- Pd5Hf in Cmmm: r2SCAN energy above the ground-state hull 0.0 meV/atom, cohesive energy 5.12 eV atom⁻¹, density of states at the Fermi level 0.29 per eV per atom, bare Sommerfeld coefficient 4.14 mJ/(mol K²), volumetric mass density 12.64 g/cm^3, formation enthalpy with spin-orbit coupling -0.639 eV atom⁻¹
- Pt2Rh4Y2B in I4/mmm: r2SCAN energy above the ground-state hull 0.0 meV/atom, cohesive energy 6.18 eV atom⁻¹, density of states at the Fermi level 0.84 per eV per atom, bare Sommerfeld coefficient 17.91 mJ/(mol K²), volumetric mass density 11.83 g/cm^3, formation enthalpy with spin-orbit coupling -0.883 eV atom⁻¹
- Sn2Ta in Fddd: r2SCAN, harmonic, at constant volume constant-volume heat capacity at 298 K (r2SCAN, harmonic approximation) 72.6 J/(mol K)
- CoSc2 in I4/mcm: PBEsol, harmonic, at constant volume constant-volume heat capacity at 298 K (PBEsol, harmonic approximation) 71.1 J/(mol K)
- Ga4Pd3Ba2Ge in P-4m2: r2SCAN energy above the ground-state hull 68 meV/atom, cohesive energy 3.79 eV atom⁻¹, density of states at the Fermi level 0.52 per eV per atom, bare Sommerfeld coefficient 12.2 mJ/(mol K²), volumetric mass density 7.29 g/cm^3
- 3R-NbSe2 in R3m: PBEsol+DMFT Sommerfeld constant 7.929 mJ/(mol K²); vs lab value: NbSe2 (P63/mmc): Sommerfeld coefficient = 20.49 mJ/(mol K²)
- CrTa2B2 in P4/mbm: r2SCAN energy above the ground-state hull 0.0 meV/atom, cohesive energy 7.08 eV atom⁻¹, density of states at the Fermi level 0.27 per eV per atom, bare Sommerfeld coefficient 3.20 mJ/(mol K²), volumetric mass density 12.82 g/cm^3, formation enthalpy with spin-orbit coupling -0.730 eV atom⁻¹
- Ca10O26P6 in P-3: r2SCAN constant-volume heat capacity (Cv, 50 K) 105 J/(mol K), constant-volume heat capacity (Cv, 100 K) 319 J/(mol K), constant-volume heat capacity (Cv, 200 K) 584 J/(mol K), constant-volume heat capacity (Cv, 298 K) 727 J/(mol K), constant-volume heat capacity (Cv, 600 K) 924 J/(mol K), constant-volume heat capacity (Cv, 1000 K) 995 J/(mol K)
- Al4PAs2Sb in Pmm2: PBEsol lowest ω_opt(Γ) (< 0 if imaginary) 65.25 cm^-1, mean linear expansion coefficient α at 300 K 3.670 ×10⁻⁶ K⁻¹, heat-capacity-weighted average of the mode Grüneisen parameters at 300 K 0.498, heat capacity at constant pressure (300 K) 175.92 J/(mol K), entropy at 298.15 K 220.72 J/(mol K)
- NiPdCaP2 in F222: PBEsol+DMFT Sommerfeld constant 5.865 mJ/(mol K²)
- Ta3YLa2O12 in C2/c: a learned potential, harmonic, at constant volume, on a structure that the potential relaxed and DFT didn't harmonic heat capacity at 298 K by a learned potential 342 J/(mol K)
- LaNi3Cu9 in C2/m: r2SCAN energy above the ground-state hull 40 meV/atom, cohesive energy 4.14 eV atom⁻¹, density of states at the Fermi level 0.45 per eV per atom, bare Sommerfeld coefficient 13.9 mJ/(mol K²), volumetric mass density 8.72 g/cm^3